DFT results

Task: estimate the r2SCAN+rVV10 result for Pd(110) deposited on Rb3AuO(110).
Answer: minimum interfacial distance 1.94 Å and interface dipole 3.61 eV

Q: What does r2SCAN+rVV10 give for Zr3Te(110) deposited on B6O(01-12)?
A: The minimum interfacial distance is 2.14 Å and the interface dipole is -0.676 eV.

Task: estimate the r2SCAN+rVV10 result for YCu5(10-10) deposited on TiO2(101) [I4_1/amd].
Answer: minimum interfacial distance 2.01 Å and interface dipole -1.55 eV

Q: What does r2SCAN+rVV10 give for PtSe2(0001) deposited on Ge2Sb2Te5(0001)?
A: The minimum interfacial distance is 3.52 Å and the interface dipole is 0.318 eV.

Q: What does r2SCAN+rVV10 give for Ag(111) deposited on B4C(010)?
A: The minimum interfacial distance is 2.18 Å and the interface dipole is -0.121 eV.

Task: estimate the r2SCAN+rVV10 result for Al(111) deposited on Ca4Bi2O(001).
Answer: minimum interfacial distance 2.93 Å and interface dipole 0.747 eV

Q: What does r2SCAN+rVV10 give for IrO2(101) deposited on SrAgP(10-12)?
A: The minimum interfacial distance is 2.21 Å and the interface dipole is 1.86 eV.

Q: What does r2SCAN+rVV10 give for ScAl3(111) deposited on AuSn(0001)?
A: The minimum interfacial distance is 2.46 Å and the work function of ScAl3 minus that of AuSn is -0.146 eV.

Task: estimate the r2SCAN+rVV10 result for ScPt(110) deposited on orthorhombic perovskite BaTiO3(010).
Answer: minimum interfacial distance 1.93 Å and interface dipole 0.08 eV

Q: What does r2SCAN+rVV10 give for Fm-3m VN(100) on P4/nmm PbBrF(001)?
A: The minimum interfacial distance is 2.86 Å.

Q: What does r2SCAN+rVV10 give for ScPd3(100) deposited on cubic GaN(100), lattice match 2?
A: The minimum interfacial distance is 1.98 Å and the interface dipole is -3.32 eV.

Q: What does r2SCAN+rVV10 give for PtCoO2(01-12) deposited on monoclinic ZrO2(11-1)?
A: The minimum interfacial distance is 1.86 Å and the interface dipole is 0.251 eV.

Task: estimate the r2SCAN+rVV10 result for V3B4(001) deposited on BiAlO3(11-20).
Answer: minimum interfacial distance 1.83 Å

Q: What does r2SCAN+rVV10 give for SiTe2(0001) deposited on AlF3(10-11)?
A: The minimum interfacial distance is 3.20 Å and the interface dipole is -0.23 eV.

Q: What does r2SCAN+rVV10 give for Ag(111) deposited on Li3P(0001), lattice match 2?
A: The minimum interfacial distance is 2.53 Å and the interface dipole is 2.19 eV.

Task: estimate the r2SCAN+rVV10 result for Ta2Ni(101) deposited on CaO(100).
Answer: minimum interfacial distance 2.10 Å and interface dipole 3.54 eV

Q: What does r2SCAN+rVV10 give for cubic C(111) deposited on AgGaS2(101)?
A: The minimum interfacial distance is 1.85 Å.

Task: estimate the r2SCAN+rVV10 result for I41md NbP(001) on P63/mmc Ru(0001).
Answer: minimum interfacial distance 2.61 Å

Q: What does r2SCAN+rVV10 give for HfB2(0001) deposited on AlN(0001)A?
A: The minimum interfacial distance is 2.06 Å and the interface dipole is -0.408 eV.

Q: What does r2SCAN+rVV10 give for Ag(110) deposited on Ag3AsS3(11-20)?
A: The minimum interfacial distance is 2.45 Å and the interface dipole is -0.784 eV.

Task: estimate the r2SCAN+rVV10 result for cubic C(110) deposited on TiPtGe(110).
Answer: minimum interfacial distance 2.00 Å

Q: What does r2SCAN+rVV10 give for R-3m Bi3Se4(0001) on P41212 TeO2(101)?
A: The minimum interfacial distance is 3.25 Å and the interface dipole is -0.0648 eV.

Task: estimate the r2SCAN+rVV10 result for Im-3m Cr(100) on P213 RuSi(100).
Answer: minimum interfacial distance 2.41 Å and interface dipole -0.91 eV

Q: What does r2SCAN+rVV10 give for I4/mmm In(101) on R-3m Ba3P2O8(0001)?
A: The minimum interfacial distance is 2.93 Å and the interface dipole is 1.52 eV.